Task: estimate the r2SCAN and HSE06 result for SrPdRhO<sub>6</sub> (P312, trigonal).
Answer: peak electromechanical coupling k² of the shear thickness mode 0.6 %, maximum effective transverse piezoelectric stress constant of a clamped thin film 0.33 C/m² and maximum harvesting FOM (e<sub>31</sub>,f)²/(ε_0ε_r) 0.57 GPa

Task: estimate the r²SCAN result for Cu<sub>2</sub>MgSiS<sub>4</sub> (I-42m, tetragonal).
Answer: S quadrupolar coupling magnitude 17.0 MHz and highest-frequency S NQR line 8.53 MHz

Q: What does AM05 give for SrCaFePbO<sub>6</sub> (F-43m, cubic) (remark: doubtful: it includes the strain energy of another functional's geometry)?
A: The formation enthalpy is -1.83 eV/atom.

Task: estimate the r²SCAN result for Ti<sub>4</sub>AgSi<sub>4</sub> (C2/m, monoclinic).
Answer: average imaginary part of the interband relative permittivity (800–2500 nm) 37

Q: What does GAM give for NaIn<sub>2</sub>Br<sub>3</sub> (Immm, orthorhombic) (remark: without LO-TO splitting)?
A: The highest-frequency Γ mode without LO–TO splitting is 122 cm^-1.

Q: What does r2SCAN+rVV10 give for Fe<sub>3</sub>Te<sub>2</sub>Se (Cmm2, orthorhombic)?
A: The atomic volume is 23.7 Å³/atom.

Task: estimate the r2SCAN+U+rVV10 result for C<sub>4</sub>H<sub>17</sub>MnN<sub>3</sub>O<sub>10</sub>S (P-1, triclinic).
Answer: electron DOS mass m<sub>de</sub> 11 m0, effective conduction band density of states (300 K) 9.2e+20 cm^-3, energy of the next same-spin conduction band above the lowest conduction band 0.32 eV, energy separation to the opposite-spin conduction band minimum 0.02 eV, effective mass of holes 9.0 m0 and hole density-of-states effective mass 5.0 m0

Task: estimate the r2SCAN+U result for Cs<sub>2</sub>LiPuI<sub>5</sub> (Cmc2<sub>1</sub>, orthorhombic).
Answer: mean atoms-in-molecules (AIM) basin volume for Cs 41.8 Å^3, mean atoms-in-molecules (AIM) basin volume for Li 4.4 Å^3, mean atoms-in-molecules (AIM) basin volume for Pu 26.9 Å^3 and mean atoms-in-molecules (AIM) basin volume for I 59.5 Å^3

Task: estimate the r²SCAN result for the 121Sb Mössbauer effect in MgCu<sub>9</sub>Sb<sub>2</sub> (R-3m, rhombohedral).
Answer: chemical isomer shift of antimony with respect to InSb -1.86 mm/s, Sb quadrupole coupling constant -1.59 mm/s, EFG V<sub>zz</sub> (Sb) 3.63 ×10²¹ V/m² and Sb quadrupolar asymmetry parameter η<sub>Q</sub> 0.00

Task: estimate the r²SCAN result for Hf<sub>3</sub>ZrC<sub>2</sub>N<sub>2</sub> (C2/m, monoclinic).
Answer: density of electronic states g(E) within roughly 0.4 eV on either side of the Fermi level 0.218 states/eV per atom

Q: What does B1WC give for RhNaRb₂F₆ (Fm3̄m)?
A: The computed band gap is 4.12 eV.

Q: What does r²SCAN give for CoMn<sub>5</sub>O<sub>4</sub> (P4mm, tetragonal) (remark: the magnetic order is undecided)?
A: The maximum local moment m<sub>max</sub> is 4.04 Bohr magnetons, the μ<sub>0M</sub> is 0.55 T, the absolute spin polarisation at the Fermi level is 4 % and the energy by which FM order is favored over the best competing order is -57 meV per magnetic atom.

Task: estimate the GGA-PBEsol result for BeCN<sub>2</sub> (I-42d, tetragonal) (external pressure of 12 GPa).
Answer: lowest ω<sub>opt</sub>(Γ) (< 0 if imaginary) 114.1 cm^-1, average lattice thermal conductivity at 300 K 30.61 W/(m K), phonon thermal conductivity perpendicular to the c-axis at 300 K 23.88 W/(m K), κ<sub>L</sub> along the c axis at 300 K 44.07 W/(m K) and Tr(κ<sub>L</sub>)/3 at 300 K with zero isotopic mass variance 30.68 W/(m K)

Q: What does r2SCAN+rVV10 give for the Ti<sub>3</sub>Al (10-10)/Al<sub>4</sub>CO<sub>4</sub> (010) interface (remark: this method failed a lab check: work of separation)?
A: The interfacial work of separation is 2.34 J/m^2.

Q: What does r²SCAN give for MoIr2Ga (P4/mmm)?
A: The atomic volume is 14.3 Å³/atom.

Q: What does HSE give for tin niobate (SnNb<sub>2</sub>O<sub>6</sub>) (R3m, rhombohedral)?
A: The high-frequency relative permittivity is 5.10, the refractive index is 2.26, the Δn is 0.006, the reflectivity below the band gap is 0.149 and the clamped-ion polarisability is 17.2 Å³ per formula unit.

Q: What does r²SCAN give for Y<sub>2</sub>ReO<sub>5</sub> (I4/m, tetragonal)?
A: The shortest Re–O bond length is 1.91 Å and the shortest Y–O bond length is 2.27 Å.

Task: estimate the r²SCAN result for Sr<sub>2</sub>MgAu<sub>4</sub>In<sub>3</sub> (P-4m2, tetragonal).
Answer: atomic volume 24.9 Å³/atom

Q: What does r²SCAN give for K<sub>5</sub>SiN<sub>3</sub> (P-1, triclinic)?
A: The formation enthalpy is -0.37 eV/atom.

Task: estimate the HSE result for CaSnVF<sub>6</sub> (P-31c, trigonal).
Answer: computed band gap 2.87 eV

Q: What does optB86b-vdW give for BiVO<sub>2</sub>(SeO<sub>3</sub>)<sub>2</sub> (P2<sub>1</sub>/c, monoclinic)?
A: The formation enthalpy is -1.45 eV/atom.

Task: estimate the r²SCAN result for the ZrNb<sub>2</sub>C<sub>2</sub> (103) surface (Immm, orthorhombic).
Answer: work function 3.81 eV

Q: What does r2SCAN with HSE06 band edges give for Al on Sn's site in BaSnF6 (R-3) (in the growth that favours it most) (remark: further charges may be stable)?
A: The energy of formation for net charge -1 with the electron chemical potential at the VBM is 3.85 eV.

Q: What does r²SCAN give for BaNb<sub>4</sub>O<sub>6</sub> (P4/mmm, tetragonal)?
A: The elastic constant C<sub>11</sub> is 456 GPa, the elastic constant C<sub>12</sub> is 99.1 GPa, the elastic constant C<sub>13</sub> is 108 GPa, the elastic constant C<sub>33</sub> is 311 GPa, the elastic constant C<sub>44</sub> is 98.8 GPa and the elastic constant C<sub>66</sub> is 119 GPa.